Simulation summary

r2SCAN with HSE06 band edges predicts that O-site Cl in corundum-type Mg4Nb2O9 (Wyckoff position 12g (0.03, 0.35, 0.92)) has a number of unpaired spins in charge state +1 of 0.00, a number of unpaired spins in charge state 0 of 1 and a number of unpaired spins in charge state -1 of 0.00. r2SCAN+D3(BJ) predicts that Re3SnS6Se2 (space group P3m1) has a min. optical phonon freq. at Γ (imag. as negative) of 14.40 cm^-1. r2SCAN meta-GGA gives TaFeAs (space group Pnma) a Ta 5d electron count per atom (filled states) of 4.2, a mean energy of the filled tantalum 5d states measured from the Fermi level of -3.31 eV, a Fe 3d electron count per atom (filled states) of 7.0, a mean energy of the filled iron 3d states measured from the Fermi level of -2.18 eV, an As 4s electron count per atom (filled states) of 1.4 and a mean energy of the filled arsenic 4s states measured from the Fermi level of -13.37 eV. r2SCAN+rVV10 predicts that Tl2PbBr4 (space group Pbam) has a first-neighbor distance r(Pb–Br) of 2.99 Å and a first-neighbor distance r(Tl–Br) of 3.27 Å. PET-OMat-S (machine-learned potential) gives WMoIrRh (space group Pmmm) a formation energy of -0.25 eV atom⁻¹. r2SCAN with HSE06 band edges gives an In vacancy defect in CrVO4-type InPO4 (remark: further charges may be stable) a number of unpaired spins in charge state -1 of 2, a number of unpaired spins in charge state -2 of 1 and a number of unpaired spins in charge state -3 of 0.00. r2SCAN+rVV10 predicts that PtTiS4 (space group C2/m) has an in-plane electron effective mass of 0.38 m_0, a density-of-states mass of conduction electrons of 1.7 m_0, an effective density of states at the conduction band edge at 300 K of 5.7e+19 cm⁻³, a CB1–CB2 separation of 0.80 eV, a mh* of 0.86 m_0 and an in-plane hole effective mass of 1.6 m_0. revTPSS gives V2CrSi6 (space group C222) a density of states within about 0.2 eV of the Fermi energy of 0.571 states/eV per atom. r2SCAN+D3 predicts that glassy Se0.553As0.17Te0.147Sb0.13 (remark: a learned potential made the glass; the network and its density may be an artifact of the potential) has an energy of formation per atom of -0.041 eV atom⁻¹. r2SCAN meta-GGA gives WPd6Ga (space group P4/mmm) a Drude plasma energy ħΩ_p of 3.17 eV, a Fermi velocity vF (rms) of 3.36 ×10⁵ m/s, a resistivity–mean free path product (ρλ) of 18.7 ×10⁻¹⁶ Ω m², a smallest intraband plasma frequency of 2.55 eV, a largest intraband plasma frequency of 3.44 eV and a ρλ product along the best axis of 15.5 ×10⁻¹⁶ Ω m². r2SCAN meta-GGA predicts that SrIr2Al2 (space group I4/mmm) has an ε1 at 633 nm of 4.2 and an imaginary permittivity ε″ at 633 nm of 27. r2SCAN meta-GGA gives HfNi2Ga5 (space group I4/mmm) a bulk modulus B of 130 GPa. r2SCAN meta-GGA predicts that VO2F (space group P1) has a ⟨V_Bader⟩(V) of 6.5 Å3, a ⟨V_Bader⟩(O) of 14.6 Å3 and a ⟨V_Bader⟩(F) of 13.3 Å3. DFT-LDA predicts that a sheet of ZrSnS4 (space group Pmn21) (2 layers) has a CBM depth below vacuum of 6.53 eV. r2SCAN meta-GGA predicts that amorphous Fe54Ni18P18B10 (remark: a learned potential made the glass) has a material density of 7.14 g/cm³. r2SCAN+rVV10 gives TlCaBiCl6 (space group P-31c) an ab-plane hole mass of 1.1 m_0 and a hole eff. mass (c direction) of 1.2 m_0. r2SCAN meta-GGA predicts that Y2SiO4S (space group Pbcm) has a formation energy of -3.34 eV atom⁻¹. r2SCAN meta-GGA predicts that NH4CsCl2 (space group I41/amd) has a r²SCAN energy gap without spin-orbit interaction of 5.07 eV. r2SCAN meta-GGA gives TaWCr4 (space group F-43m) (remark: metallic, and in good metals electrons carry most of the heat) a bulk/shear modulus ratio of 3.59, a longitudinal sound velocity of 5.63 km s⁻¹, a speed of sound (transverse waves) of 2.54 km s⁻¹, a Debye-averaged speed of sound of 2.86 km s⁻¹, a T_Debye of 360 K and a minimum lattice thermal conductivity κ_min of 1.1 W/mK. r2SCAN meta-GGA predicts that Sc2RhCuIn4 (space group Amm2) has an elastic stiffness C11 of 123 GPa, an elastic stiffness C12 of 98.2 GPa, an elastic stiffness C13 of 70.5 GPa, an elastic stiffness C22 of 131 GPa, an elastic stiffness C23 of 61.7 GPa and an elastic stiffness C33 of 156 GPa. r2SCAN meta-GGA predicts that Sc5InSi2 (space group I4/mcm) has a bulk modulus B of 79 GPa. r2SCAN+rVV10 with HSE06 band edges predicts that a S vacancy defect in TlGeS2 (space group Pnma) (4c site (0.01, 0.25, 0.92), most favorable growth conditions for this defect) (remark: further charges may be stable; From another starting structure this defect rearranged the whole cell, so a lower form exists, its energies are upper limits, and its levels may be wrong) has a formation energy at the VBM for charge state 0 of 0.53 eV. HSE06 hybrid DFT predicts that TlMg(SO4)2 (space group R-3) has a computed Eg^dir of 1.00 eV and a computed fundamental gap including spin–orbit effects of 0.86 eV. r2SCAN meta-GGA predicts that Ti4Ir5Cu (space group P4/mmm) has a ħω_p (intraband, unscreened) of 3.88 eV, a smallest eigenvalue of the unscreened plasma frequency tensor of 1.05 eV, a position of the lowest plasmon resonance of 11.68 eV, a solar absorptance αs (opaque) of 44 %, a luminous transmittance of a 10 nm thick film of 16 % and a spectral width of the hyperbolic regime of 0.00 eV.